Calculated properties

Calculations on YS$_{2}$ (yttrium disulfide) in C2/m with HSE yield a computed VBM–CBM gap of 2.89 eV.

Calculations on Zn6S5O in Pm with HSE yield a computed VBM–CBM gap of 2.14 eV.

Calculations on In$_{2}$CaSr$_{2}$Sb$_{4}$ in C2/m with HSE yield a computed VBM–CBM gap of 0.00 eV.

Calculations on Mg$_{3}$BeTeS$_{3}$ in R3m with evGW0@r2SCAN yield a computed VBM–CBM gap of 3.57 eV.

With r²SCAN, we obtain for Zr3CoAs2 in Pnma a computed VBM–CBM gap of 0.00 eV.

Calculations on Mg2PtSi in P63/mmc with HSE yield a computed VBM–CBM gap of 0.00 eV.

With HSE, we obtain for Bi$_{5}$InSr$_{2}$ in I4/mmm (I4/mmm starting geometry) a computed VBM–CBM gap of 0.00 eV.

With HSE, we obtain for CuAg$_{5}$Br$_{8}$ in I$\bar{4}$ a computed VBM–CBM gap of 0.00 eV.

Calculations on ordered CsBa$_{0.5}$Sr$_{0.5}$Sb in Pccm (m/n superlattice, m = 1, n = 1) with DD-r2SCANH yield a computed VBM–CBM gap of 2.04 eV.

With HSE06+D3, we obtain for Ga2SeS in R3m a computed VBM–CBM gap of 1.91 eV.

With HSE06+D3(BJ), we obtain for Sn3Se2Te4 in P-3m1 a computed VBM–CBM gap of 0.00 eV.

With DD-r2SCANH, we obtain for NbScF$_{8}$ in Amm2 a computed VBM–CBM gap of 8.37 eV.